KTl2MnCl6 [P-1] by r2SCAN+U+rVV10 -> E_form -1.4 eV/atom
Ti(PO4)F [C2/c] by r²SCAN -> E_form -3.0 eV/atom
C11H12O5 [P1] by r2SCAN+rVV10 -> E_form -0.4 eV/atom
La2Pd2PBiO2 [P4mm] by optB88-vdW (remark: doubtful: it includes the strain energy of another functional's geometry) -> E_form -1.9 eV/atom